First-principles data

1. Li2CaPbO4 (space group I-42m): PBEsol static εr 12